[r²SCAN] RbPbBiF6 (space group #174): unit cell volume (9 atoms) = 140.5 Å³
[PBE] In2AlAs3 (space group #9): unit cell volume (Z = 4) = 656.4 Å³
[r²SCAN] alpha-quartz GeO2 (space group #152): unit cell volume = 122.5 Å³, number of atoms in the cell = 9
[r²SCAN] BaPO3 (space group P321): unit cell volume = 522.6 Å³, number of formula units Z = 6
[r2SCAN+D3(BJ)-ATM] TiGeO4 (space group I-4m2): unit cell volume = 131.0 Å³, number of atoms in the cell = 12
[r²SCAN] NaAuF6 (space group #225): unit cell volume = 580.8 Å³, number of formula units Z = 4, volume per atom = 18.15 Å³
[r2SCAN+U] 2H-CuGaO2 (space group P63/mmc): unit cell volume = 87.36 Å³, number of formula units Z = 2
[HSE06] Sr4CdCuP2As2 (space group #6): unit cell volume (Z = 1) = 285.0 Å³, volume per atom = 28.50 Å³
[rigid-ion Morse (force field)] MgTiO3 perovskite (space group #62): unit cell volume = 201.6 Å³, number of atoms in the cell = 20
[r²SCAN] K2Pd5AlAs2 (space group I4/mmm): unit cell volume (Z = 2) = 399.2 Å³, volume per atom = 19.96 Å³
[r²SCAN] Ti3Ga (space group #223): unit cell volume (8 atoms) = 129.3 Å³
[HSEsol] TiCu2Ge (space group #123): unit cell volume (Z = 1) = 53.83 Å³, volume per atom = 13.46 Å³
[r2SCAN+U] KTaSb2O6 (space group #205): unit cell volume = 678.8 Å³, number of atoms in the cell = 40
[r²SCAN] Li3CaZn8 (space group #156): unit cell volume = 197.4 Å³, number of formula units Z = 1
[r²SCAN] Mn3FeGe2F12 (space group C2): unit cell volume = 507.0 Å³, number of atoms in the cell = 36, volume per atom = 14.08 Å³
[PET-MAD-S 1.6+D3(BJ) (machine-learned potential)] WMoO4 (space group #8): unit cell volume = 138.6 Å³, number of formula units Z = 2, volume per atom = 11.55 Å³
[WC] BaIn4Bi2 (space group #12): unit cell volume (Z = 2) = 427.6 Å³, volume per atom = 30.54 Å³
[PET-OMat-S (machine-learned potential)] BaPbSr2Hf2S8 (space group #38): unit cell volume (28 atoms) = 743.7 Å³
[PBEsol] WPd3In2 (space group P4/mmm): unit cell volume (Z = 1) = 97.62 Å³
[HSE06] LaMoGeN (space group #129): unit cell volume = 139.6 Å³, number of formula units Z = 2
[HSE06] Rb2KPdCl6 (space group I4/m): unit cell volume (Z = 2) = 606.6 Å³, volume per atom = 30.33 Å³
[PET-OMat-S (machine-learned potential)] MgHfN2 (space group #166): unit cell volume (hexagonal axes) = 136.2 Å³, number of formula units Z = 3
[r²SCAN] Sc8As4Se3 (space group #12): unit cell volume = 639.6 Å³, number of atoms in the cell = 30
[PET-OMat-S (machine-learned potential)] MgHg3RhNi (space group #12): unit cell volume = 248.5 Å³, number of atoms in the cell = 12